compound & space group & method & result \\
\hline
Ca2BiTaO6 & No. 38 & PBEsol & calculated band gap 3.16 eV \\
AgRhO3 & No. 148 & HSE06 & calculated least direct gap 0.33 eV \\